First-principles data

[SevenNet-0 (machine-learned potential)] Al₇P₄Sb₃ [R3m, rhombohedral]: cell volume (hexagonal axes, Z = 3) = 1016 Å³, volume per atom = 24.19 Å³
[PBEsol] CoAuSn₈ [C222, orthorhombic]: conventional cell volume (Z = 2) = 462.1 Å³
[r2SCAN+rVV10] Zr₂ReCu [Fm-3m, cubic]: unit cell volume = 280.0 Å³, number of atoms in the cell = 16
[PET-OMAD-S (machine-learned potential)] beryllium dichloride [P3₁21, trigonal]: unit cell volume (Z = 3) = 185.0 Å³
[PBEsol] ordered CdTe₀.₅S₀.₅ [P-4m2, tetragonal]: volume of the unit cell (4 atoms) = 116.6 Å³
[PBE] AlB2N3 [Cm]: unit cell volume (12 atoms) = 106.0 Å³
[r2SCAN] Zr3N4 [Pnma]: volume of the unit cell = 347.8 Å³, number of atoms in the cell = 28
[r2SCAN] herzenbergite (tin(II) sulfide): cell volume V = 204.5 Å³, number of formula units Z = 4
[r2SCAN+rVV10] RbTlGeOSeS [C2/m, monoclinic]: unit cell volume = 635.8 Å³, number of formula units Z = 4
[r2SCAN] ferroelectric orthorhombic hafnium dioxide: unit cell volume (Z = 4) = 131.7 Å³
[r2SCAN] Mo₃Ru₂Ni [P-6m2, hexagonal]: volume of the conventional unit cell (Z = 1) = 84.58 Å³, volume per atom = 14.10 Å³
[r2SCAN] Mg₄IrRhGe₂ [P-6m2, hexagonal]: unit cell volume = 138.3 Å³, number of formula units Z = 1
[LDA] LiCaBN2 [I-4m2]: volume of the unit cell (10 atoms) = 154.9 Å³
[PBEsol] LiPd₂Sn [Fm-3m, cubic]: cell volume V = 244.5 Å³, number of atoms in the cell = 16
[r2SCAN+U] manganese gallium oxide [I-4, tetragonal]: unit cell volume = 190.1 Å³, number of formula units Z = 2
[r2SCAN+rVV10] AlTeSe₄ [P2/m, monoclinic]: cell volume V = 148.8 Å³, number of formula units Z = 1
[PBE] PrRu3C2 [P6/mmm]: volume of the conventional unit cell = 76.25 Å³, number of atoms in the cell = 6
[SevenNet-0 (machine-learned potential)] Zr₄Te₃Se [Pm, monoclinic]: unit-cell volume = 192.9 Å³, number of formula units Z = 1
[PBEsol] Ti₆IrCo [I4/mmm, tetragonal]: volume of the conventional unit cell = 240.4 Å³, number of formula units Z = 2
[PBE] wurtzite cadmium(II) selenide [P6₃mc, hexagonal]: unit cell volume (4 atoms) = 119.4 Å³, volume per atom = 29.84 Å³
[r2SCAN+rVV10] C₈H₁₂ClN₃O₃S [P2₁, monoclinic]: unit cell volume = 529.8 Å³, number of formula units Z = 2
[r2SCAN] BaTeSe₂ [P4mm, tetragonal]: unit cell volume = 127.3 Å³, number of formula units Z = 1, volume per atom = 31.84 Å³
[r2SCAN] RbRhIrF₆ [Pmmm, orthorhombic]: unit cell volume (Z = 1) = 149.8 Å³
[PBE] Li₃SeS₂ [P4/mmm, tetragonal]: cell volume V (6 atoms) = 95.53 Å³